DFT results

formula; space group; theory; result
rhombohedral Ba₇Mg₂Nb₆O₂₄; #166; HSE; "unit cell volume (hexagonal axes) 1613 Å³; number of atoms in the cell 117"
monoclinic Sc₂InN₃; #12; PET-OMat-S (machine-learned potential); "unit cell volume 288.6 Å³; number of atoms in the cell 24"
rhombohedral ScInO₃; #161; PW91; "unit cell volume (hexagonal axes) 380.2 Å³; number of atoms in the cell 30"
hexagonal Zr₄Al₃; #191; HSE; "unit cell volume 137.2 Å³; number of atoms in the cell 7; volume per atom 19.60 Å³"
orthorhombic KCaClBr₂; #63; optB86b-vdW; "unit cell volume 599.1 Å³; number of atoms in the cell 20"
Na4UO5; I4/m; HSE; "unit cell volume 264.5 Å³; number of formula units Z 2"
hexagonal ScCu₂Al₃; #191; r²SCAN+SOC; "unit cell volume 93.48 Å³; number of atoms in the cell 6"
K3Mn4F13; I4/mmm; r²SCAN; "unit cell volume 532.4 Å³; number of formula units Z 2"
BeZnS2; P-4m2; r²SCAN; "unit cell volume 67.56 Å³; number of atoms in the cell 4"
trigonal Ta₄Al₂CN; #162; GGA-PBEsol; "unit cell volume 334.4 Å³; number of formula units Z 3; volume per atom 13.93 Å³"
PbSnTe2; P4/mmm; r²SCAN; unit cell volume (4 atoms) 134.7 Å³
CoNi2Pd3; R32; HSE; "unit cell volume (hexagonal axes, 18 atoms) 249.5 Å³; volume per atom 13.86 Å³"
triclinic BiCuW₂O₈; #2; r²SCAN; "unit cell volume (Z = 1) 159.8 Å³; volume per atom 13.32 Å³"
monoclinic BeMg₃Te₄; #8; PET-OMAD-S (machine-learned potential); unit cell volume (16 atoms) 483.2 Å³
hexagonal NiCu; #187; MACE-MPA-0 (machine-learned potential); "unit cell volume 22.74 Å³; number of atoms in the cell 2; volume per atom 11.37 Å³"
monoclinic NbWO₄; #4; r²SCAN; "unit cell volume 137.4 Å³; number of atoms in the cell 12"